Simulation summary

Calculations on Sc2CF2 (R-3m) with HSE06+D3 yield a calculated smallest direct gap of 2.397 eV.